Computed values

DFT (r2SCAN) gives InNiCuAg in F-43m a unit cell volume of 239.3 Å³, a number of atoms in the cell of 16 and a volume per atom of 14.96 Å³.
DFT-PBE gives rock-salt InTe a unit cell volume of 245.8 Å³, a number of atoms in the cell of 8 and a volume per atom of 30.73 Å³.
DFT (r2SCAN) gives NbLuSe<sub>4</sub> in C2/c a unit cell volume of 580.6 Å³ and a number of formula units Z of 4.
DFT (r2SCAN) gives PbInRh<sub>2</sub> in Fm-3m a unit cell volume (Z = 4) of 282.1 Å³ and a volume per atom of 17.63 Å³.
DFT (r2SCAN) gives Ag<sub>2</sub>Ca<sub>3</sub> in P4/mbm a unit cell volume (Z = 2) of 288.1 Å³.
MACE-MPA-0+D3(BJ) (machine-learned potential) predicts that AlFeLa<sub>2</sub>O<sub>6</sub> in I4/m (remark: not the ground state) has a unit cell volume (Z = 2) of 231.1 Å³ and a volume per atom of 11.56 Å³.
B3LYP gives W<sub>8</sub>YBa<sub>7</sub>O<sub>32</sub> in C2 a unit cell volume (96 atoms) of 1612 Å³ and a volume per atom of 16.79 Å³.
DFT (LDA) gives TiZrBa<sub>2</sub>Se<sub>6</sub> in Pmm2 a unit cell volume (10 atoms) of 259.7 Å³.